Simulation summary

triclinic SbBr11 (P-1) / r2SCAN+rVV10 / distance between nearest bromine atoms 2.45 Å / nearest-neighbour Sb–Br distance 2.54 Å
orthorhombic Sn4Ni4La3 (Immm) / DFT-r2SCAN / nearest-neighbour Ni–Sn distance 2.50 Å / nearest-neighbour La–Ni distance 3.28 Å
monoclinic Cs5IO6 (C2/m) / DFT-r2SCAN / nearest-neighbour I–O distance 1.91 Å / nearest-neighbour Cs–O distance 2.90 Å
tetragonal PbCa (P4/mmm) / DFT-r2SCAN / nearest-neighbour Ca–Pb distance 3.42 Å